Calculated properties

O₉Sr₃Ta₂V in #164 | r2SCAN+U and HSE06 | high-frequency dielectric constant 5.44 | ionic contribution to the dielectric constant 26.5 | refraction index 2.33 | n_max − n_min 0.015 | reflectance R (hν < E_g) 0.160 | clamped-ion polarisability 27.6 Å³ per formula unit
tantalum oxyphosphate in #62 | HSE06 hybrid DFT | high-frequency dielectric constant 3.18 | refraction index 1.78 | n_max − n_min 0.071 | reflectance R (hν < E_g) 0.079 | clamped-ion polarisability 10.3 Å³ per formula unit